Task: estimate the SevenNet-l3i5 (machine-learned potential) result for Sn$_{6}$S$_{5}$Se in C2/m.
Answer: volume per atom 25.4 Å^3/atom

Task: estimate the r2SCAN+rVV10 result for the (001) Cs$_{2}$Cd$_{3}$Te$_{4}$ surface in Ibam.
Answer: E$_{surf}$ 0.29 J/m²

Q: What does r2SCAN+rVV10 give for VMoO5 in P4/n?
A: The K$_{0}$ is 36 GPa.

Task: estimate the r2SCAN + spin-orbit coupling result for holes in BaCa(BO3)F in Cm.
Answer: Seebeck coefficient α for a doping density of 1e+18/cm³ at 600 K 719 μV K⁻¹, Seebeck coefficient α for a doping density of 1e+19/cm³ at 600 K 520 μV K⁻¹, Seebeck coefficient α for a doping density of 1e+20/cm³ at 600 K 321 μV K⁻¹ and Seebeck coefficient α for a doping density of 1e+21/cm³ at 600 K 117 μV K⁻¹

Task: estimate the DFT (r2SCAN) result for HfTi$_{4}$S$_{8}$ in R$\bar{3}$m.
Answer: avg. Bader charge (Hf) 2.14 e, avg. Bader charge (Ti) 1.74 e and avg. Bader charge (S) -1.14 e

Task: estimate the DFT (r2SCAN) result for Ag$_{2}$GaAl$_{6}$ in C2/m.
Answer: a 9.322 Å, lattice parameter b 8.621 Å, lattice constant c 4.079 Å, density ρ 4.989 g/cm^3, average distance from each atom to its closest neighbor 2.811 Å and lattice angle β of the conventional cell 114.7 °

In the lab, Cu2GeS3 (phase not stated) shows a thermal conductivity of 1.2 W/(m K) (300 K, with excess Ge).
Q: What does Boltzmann equation in r2SCAN give for Cu2GeS3 in Cmc21 (temperature: 300)?
A: The average lattice thermal conductivity at room temperature (r2SCAN) is 6.57 W/m-K, the lattice thermal conductivity along the least conductive direction at room temperature (BTE, r2SCAN) is 6.46 W/m-K, the lattice thermal conductivity anisotropy ratio κ$_{max}$/κ$_{min}$ at room temperature (BTE, r2SCAN) is 1.04, the average relative linewidth ⟨Γ/ω⟩ at room temperature from the r2SCAN phonon Boltzmann equation is 3.42 % and the relative coherence contribution to the lattice thermal conductivity at room temperature (BTE, r2SCAN) is 2.07 %.

Task: estimate the DFT (r2SCAN) result for Ni3Pt12Al in P4/mmm.
Answer: largest sphere-integrated spin magnetic moment 1.06 Bohr magnetons

Task: estimate the DFT (r2SCAN) result for Nb$_{3}$Mo in Fmmm.
Answer: volume per atom 17.3 Å^3/atom

Q: What does DFT (r2SCAN) give for Ca(PF$_{6}$)F in P$\bar{1}$?
A: The square root of the a-axis mean-square displacement of Ca at 298 K is 0.105 Å, the rms vibrational amplitude of Ca in the b direction at 298 K is 0.123 Å, the u$_{rms}$ of Ca along c at 298 K is 0.118 Å, the square root of the a-axis mean-square displacement of P at 298 K is 0.101 Å, the rms vibrational amplitude of P in the b direction at 298 K is 0.113 Å and the u$_{rms}$ of P along c at 298 K is 0.107 Å.

Q: What does DFT (r2SCAN) give for amorphous Si$_{0.85}$B$_{0.15}$O$_{1.757}$N$_{0.112}$ (remark: a learned potential made the glass)?
A: The static dielectric constant is 3.986.

Task: estimate the DFT (r2SCAN) result for NaI3O8 in P-4.
Answer: convex hull distance ΔE$_{hull}$ 0.0 meV per atom, E$_{coh}$ per atom 2.84 eV atom⁻¹, density ρ 4.61 g/cm^3 and formation energy with SOC -0.528 eV atom⁻¹

Task: estimate the DFT (PBEsol) result for the FeIrPt6(100) surface in I4/mmm (3.9-Å-thick slab).
Answer: electronic DOS in a window of about ±0.2 eV centered on the Fermi energy 1.418 states/eV per atom and spin polarization near the Fermi level -2.35 %

Q: What does DFT (r2SCAN) give for Sm$_{2}$NiGa$_{9}$Ge$_{2}$ in P4/nmm?
A: The avg. Bader charge (Sm) is 1.44 e, the avg. Bader charge (Ni) is -0.52 e, the avg. Bader charge (Ga) is -0.08 e and the avg. Bader charge (Ge) is -0.81 e.

Task: estimate the DFT (r2SCAN) result for Hf3Pd2Al7 in R-3m.
Answer: average Bader volume of Hf 16.9 Å3, average Bader volume of Pd 25.6 Å3 and average Bader volume of Al 13.8 Å3

Q: What does DFT (r2SCAN) give for V$_{3}$Rh$_{2}$Pt in Imma (remark: metallic, and in good metals electrons carry most of the heat)?
A: The K/G is 1.98, the longitudinal sound velocity is 5.83 km/s, the transverse sound velocity is 3.21 km/s, the Debye-averaged speed of sound is 3.57 km/s, the θ$_{Debye}$ is 444 K and the amorphous limit of the lattice thermal conductivity is 1.2 W/m-K.